Simulation summary

Pd0.492Au0.508 [Fm-3m, cubic], configurationally random alloy
functional: DFT (r2SCAN)
average Pd–Pd nearest-neighbor distance: 2.83 Å
mean first-shell distance R for Pd–Au pairs: 2.84 Å
average Au–Au nearest-neighbor distance: 2.87 Å

InSbTe2 [R-3m]
functional: r2SCAN+rVV10
net magnetization: 0.00 μ_B/atom